Calculated properties

r2SCAN gives Y4CoB14 (P4/mnc) a permittivity at 633 nm (ε1) of 1.5 and a permittivity at 633 nm (ε2) of 13. r2SCAN gives La2TiPt3Ga4 (P-4m2) a permittivity at 633 nm (ε1) of -7.9 and a permittivity at 633 nm (ε2) of 18. r2SCAN gives Sc3Ni8Zn (R3m) a permittivity at 633 nm (ε1) of -11 and a permittivity at 633 nm (ε2) of 20. r2SCAN predicts that Ni4B3 (Pnma) has a permittivity at 633 nm (ε1) of -2.4 and a permittivity at 633 nm (ε2) of 26.